Computed values

[MACE-MPA-0 (machine-learned potential)] BeHMgP (P3m1): unit cell volume = 48.85 Å³, number of atoms in the cell = 4, volume per atom = 12.21 Å³
[r2SCAN+D4] Bi2O5Ti (Cmc21): unit cell volume = 497.3 Å³, number of formula units Z = 4
[r2SCAN+U] Br5Cs3Fe (I4/mcm): cell volume V = 1446 Å³, number of formula units Z = 4
[EAM (force field)] Zr2AuAg (P4/mmm): unit cell volume = 83.07 Å³, number of formula units Z = 1
[HSE06] ordered Mg0.25Zn0.75S0.5Se0.5 (Amm2): volume of the conventional unit cell = 355.2 Å³, number of atoms in the cell = 16, volume per atom = 22.20 Å³
[AM05] SiGeO4 (P-421m): unit cell volume = 105.0 Å³, number of atoms in the cell = 12
[r2SCAN+rVV10] In7NaSb7 (P3m1): unit-cell volume (Z = 2) = 1019 Å³
[SevenNet-l3i5+D3(BJ) (machine-learned potential)] demicheleite-(I) (BiIS): unit cell volume = 356.7 Å³, number of formula units Z = 4